Simulation summary

Q: What does r2SCAN give for USb<sub>2</sub> (P4/nmm, no. 129)?
A: The cell volume is 167.9 Å³, the number of formula units Z is 2 and the volume per atom is 27.98 Å³.

Q: What does optB88-vdW give for TaSi (Fm-3m, no. 225)?
A: The cell volume (Z = 4) is 137.4 Å³.

Q: What does r2SCAN give for half-Heusler TiNiSn (F-43m, no. 216)?
A: The cell volume is 206.2 Å³ and the number of formula units Z is 4.

Task: estimate the r2SCAN+rVV10 result for NaPaSe2S (Cmcm).
Answer: cell volume 522.2 Å³ and number of formula units Z 4

Q: What does SevenNet-l3i5 (machine-learned potential) give for TiHfCN (R3m, no. 160)?
A: The cell volume (hexagonal axes, Z = 3) is 132.9 Å³.

Task: estimate the r2SCAN result for Mn<sub>4</sub>O<sub>5</sub> (P2<sub>1</sub>/m, no. 11).
Answer: cell volume (18 atoms) 202.0 Å³

Q: What does r2SCAN give for MnFe5Al6 (P4/mmm)?
A: The cell volume is 155.4 Å³ and the number of atoms in the cell is 12.

Q: What does PBEsol give for Y<sub>2</sub>Mn<sub>3</sub>CrSi<sub>4</sub> (P-4m2, no. 115)?
A: The cell volume (Z = 1) is 152.3 Å³.

Q: What does MACE-MPA-0 (machine-learned potential) give for orthorhombic NiSi (Pnma, no. 62)?
A: The cell volume (8 atoms) is 96.62 Å³.

Q: What does LDA give for CsKNiCl<sub>5</sub> (Imm2, no. 44)?
A: The cell volume is 425.1 Å³ and the number of formula units Z is 2.

Task: estimate the r2SCAN result for PtAgB (R-3m).
Answer: cell volume (hexagonal axes, Z = 6) 248.9 Å³ and volume per atom 13.83 Å³

Q: What does LDA give for InGaSb<sub>2</sub> (P3m1, no. 156)?
A: The cell volume is 369.8 Å³ and the number of atoms in the cell is 12.

Q: What does LDA give for PdInSn (F-43m)?
A: The cell volume is 257.4 Å³, the number of atoms in the cell is 12 and the volume per atom is 21.45 Å³.

Q: What does GFN1-xTB (tight binding) give for InAl<sub>3</sub>P<sub>3</sub>As (Pmm2, no. 25)?
A: The cell volume is 180.7 Å³, the number of formula units Z is 1 and the volume per atom is 22.59 Å³.

Q: What does r2SCAN+rVV10 give for Bi<sub>2</sub>O<sub>3</sub>F (Pn-3m, no. 224)?
A: The cell volume (Z = 2) is 171.1 Å³.

Task: estimate the HSE06 result for Al<sub>4</sub>BP<sub>5</sub> (I-4m2, no. 119).
Answer: cell volume (Z = 2) 371.0 Å³ and volume per atom 18.55 Å³

Q: What does r2SCAN+rVV10 give for NaAcS<sub>2</sub> (R-3m, no. 166)?
A: The cell volume (hexagonal axes) is 323.4 Å³ and the number of atoms in the cell is 12.

Task: estimate the r2SCAN+rVV10 result for CuFeSe<sub>2</sub> (P1, no. 1).
Answer: cell volume 333.4 Å³, number of formula units Z 4 and volume per atom 20.84 Å³

Q: What does r2SCANh give for LiAlTiO4 (P212121)?
A: The cell volume (Z = 8) is 535.9 Å³ and the volume per atom is 9.570 Å³.

Q: What does r2SCAN give for BaInGa<sub>3</sub> (I-4m2, no. 119)?
A: The cell volume (Z = 2) is 241.9 Å³.

Task: estimate the r2SCAN result for ZnIn2Se2S2 (Cmm2).
Answer: cell volume (Z = 2) 358.4 Å³

Q: What does r2SCAN give for CsBi<sub>4</sub>Se<sub>7</sub> (C2/m, no. 12)?
A: The cell volume (48 atoms) is 1666 Å³.

Task: estimate the r2SCAN result for YFePd6 (P4/mmm).
Answer: cell volume 126.5 Å³, number of formula units Z 1 and volume per atom 15.81 Å³

Task: estimate the r2SCAN result for CaCuF4 (P21/c).
Answer: cell volume (12 atoms) 163.5 Å³